- Al3Ta3C (space group Fd-3m, #227): r2SCAN, quasi-harmonic to first order, at constant pressure, with the electrons' part, if any r2SCAN isobaric heat capacity at room temperature 149.8 J/(mol K)
- Pd4W (space group I4/m, #87): PBEsol+DMFT Sommerfeld coefficient γ 9.745 mJ/(mol K²)